Simulation summary

| compound | symmetry | method | intrinsic coercive field [MV/cm] |
|---|---|---|---|
| wurtzite AlN | P63mc | a switching path (energies and Berry phases in r2SCAN) | 37.7 |